Simulation summary

r2SCAN+rVV10 gives cubic Ag3PO4 (100) with a cubic ZrRh3 (100) overlayer a shortest interfacial contact distance of 2.08 Å and an interface dipole potential step ΔV of -0.55 eV.